HSE06 + SOC predicts that the CdMgTe (Cd content 50%)/HgCdTe (Hg content 12.5%) heterojunction (substrate: Cd0.5Mg0.5Te(001)) has an electron barrier from the first layer into the second of -0.657 eV, a hole barrier from the first layer into the second of -0.420 eV, a calculated first layer's gap of 2.084 eV and a calculated second layer's gap of 1.008 eV.